{"compound": "TiFeAl", "space_group": "Cmcm", "method": "r²SCAN", "mean imaginary dielectric constant ε₂ due to interband transitions at wavelengths of 800 to 2500 nm": 31}
{"compound": "Ag₃Ta₇O₁₉", "space_group": "P6₃/m", "method": "r²SCAN+rVV10", "V/N [Å³/atom]": 12.0}
{"compound": "MgWPd6", "space_group": "P4/mmm", "method": "EAM (force field)", "V/N [Å³/atom]": 16.1}
{"compound": "Hf₆Zr₃N", "space_group": "Cmc2₁", "method": "r²SCAN", "K0 [GPa]": 117}
{"compound": "RbCaF3", "space_group": "Pm-3m", "method": "r²SCAN", "C11 [GPa]": 121, "C12 [GPa]": 22.1, "C44 [GPa]": 20.9}
{"compound": "C3H10Cl5Hg2N", "space_group": "P-1", "method": "r²SCAN+rVV10", "heat of formation [eV/atom]": -0.47}
{"compound": "Mg3Rh4Ga", "space_group": "R-3m", "method": "r²SCAN", "ε″ (interband, 0.5 eV)": 48, "ε″ (interband, 0.75 eV)": 22, "ε″ (interband, 1 eV)": 15, "ε″ (interband, 1.25 eV)": 11, "ε″ (interband, 1.5 eV)": 10, "ε″ (interband, 2 eV)": 13}
{"compound": "CaMg₃Zn₄", "space_group": "Pmma", "method": "r²SCAN", "mean atoms-in-molecules (AIM) charge on Ca [e]": 1.31, "mean atoms-in-molecules (AIM) charge on Mg [e]": 1.41, "mean atoms-in-molecules (AIM) charge on Zn [e]": -1.38}
{"compound": "W₂CoRh", "space_group": "P4/mmm", "method": "r²SCAN", "mean Bader basin volume V_Bader of W [Å^3]": 14.4, "mean Bader basin volume V_Bader of Co [Å^3]": 11.8, "mean Bader basin volume V_Bader of Rh [Å^3]": 15.2}
{"compound": "ZnMnSnO₄", "space_group": "Imma", "method": "r²SCAN+U", "ratio of bulk modulus to shear modulus": 2.43, "longitudinal wave velocity [km s⁻¹]": 6.28, "transverse speed of sound [km s⁻¹]": 3.24, "average acoustic velocity [km s⁻¹]": 3.63, "Debye temperature TD [K]": 471, "theoretical minimum κL [W m-1 K-1]": 1.4}
{"compound": "SrCuIn₅", "space_group": "P4mm", "method": "r²SCAN", "density [g/cm^3]": 6.71, "signed distance to the hull of all other phases (positive above) [meV atom⁻¹]": 13, "cohesive energy Ec [eV/atom]": 2.83, "N(EF) [per eV per atom]": 0.28}
{"compound": "Bi6ZnO7(PO4)2", "space_group": "C2", "system": "Fe on Zn's site, in the growth that favours it most", "method": "r²SCAN with HSE06 band edges", "defect formation energy at the valence band maximum (q = +2) [eV]": -3.28, "defect formation energy at the valence band maximum (q = +1) [eV]": -2.51, "defect formation energy at the valence band maximum (q = 0) [eV]": 0.28, "defect formation energy at the valence band maximum (q = -1) [eV]": 3.83, "defect formation energy at the valence band maximum (q = -2) [eV]": 7.54}
{"compound": "Sc₃Au₂Zn₉", "space_group": "Immm", "method": "r²SCAN", "color coordinate L*": 80, "color coordinate a*": 3, "b*": 10, "C*": 10}
{"compound": "LuAG (lutetium aluminum garnet)", "method": "r²SCAN", "F_vib including zero-point energy at 50 K [meV atom⁻¹]": 80, "F_vib including zero-point energy at 100 K [meV atom⁻¹]": 79, "F_vib including zero-point energy at 200 K [meV atom⁻¹]": 73, "F_vib including zero-point energy at 298 K [meV atom⁻¹]": 60, "F_vib including zero-point energy at 600 K [meV atom⁻¹]": -12, "F_vib including zero-point energy at 1000 K [meV atom⁻¹]": -161}
{"compound": "Ca3As2P", "space_group": "P-62m", "method": "r²SCAN+rVV10 and r²SCAN", "largest squared electromechanical coupling factor for thickness-shear vibration [%]": 0.0, "maximum e31,f of a clamped film [C/m2]": 0.02, "maximum energy harvesting figure of merit [GPa]": 0.01}
{"compound": "hexagonal Mn₃Sn", "system": "dilute As impurity", "method": "r²SCAN", "remark": "it replaces Sn", "enthalpy of solution at saturation [eV]": 0.88, "volume change ΔV [Å³ per solute atom]": -6.2}
{"compound": "SrV4O9", "space_group": "P4/n", "system": "at 600 K", "method": "r²SCAN+U", "cubic anharmonicity of the forces at classical thermal amplitudes as a percentage of the harmonic term": 22, "percentage contribution of four-phonon processes to the scattering of heat-carrying phonons": 12, "percentage contribution of tunneling to thermal conductivity": 17}
{"compound": "Rh₃B", "space_group": "Pnma", "method": "r²SCAN+DMFT at 600 K with a fixed double counting", "magnetic-ion PDOS normalized to the total DOS at the poorer DMFT gap edge (0 when the gap is absent or determined by a wide band) [%]": 0.00}
{"compound": "MgTiCoPt", "space_group": "F4̄3m", "method": "r²SCAN", "abs(m_spin) on Co (SOC) [μB]": 1.57}
{"compound": "Ni₇Cu", "space_group": "Fm3̄m", "system": "same cell size and shape as Ni₇Ag", "method": "r²SCAN", "density of states N(E) averaged over approximately EF ± 0.2 eV [states/eV per atom]": 1.173, "spin polarisation in the vicinity of the Fermi level [%]": -77.22, "largest local magnetic moment (spin contribution) [μB]": 0.834}
{"compound": "Mn₃Pd₃Pt₂", "space_group": "Cmmm", "method": "r²SCAN", "mean Bader basin volume V_Bader of Mn [Å^3]": 10.7, "mean Bader basin volume V_Bader of Pd [Å^3]": 16.0, "mean Bader basin volume V_Bader of Pt [Å^3]": 19.2}
{"compound": "P2/c GdTaO4(11-1) on I-42d SiO2(001)", "method": "r²SCAN+rVV10", "minimum interfacial distance [angstrom]": 1.63, "interface dipole potential [eV]": -2.80}
{"compound": "Ba₂MgPt₃Sb₄", "space_group": "P4̄m2", "method": "r²SCAN+rVV10", "unsigned quadrupole coupling constant (QCC) of Mg [MHz]": 2.37, "highest ν_NQR(Mg) [MHz]": 0.710}
{"compound": "LaCu₄Ge₂", "space_group": "Cmmm", "method": "r²SCAN", "Fermi-level DOS projected onto La 5d orbitals (per eV per La atom)": 0.49, "Fermi-level DOS projected onto La 4f orbitals (per eV per La atom)": 0.083, "Fermi-level DOS projected onto Cu 3d orbitals (per eV per Cu atom)": 0.096, "Fermi-level DOS projected onto Ge 4s orbitals (per eV per Ge atom)": 0.039, "Fermi-level DOS projected onto Ge 4p orbitals (per eV per Ge atom)": 0.30}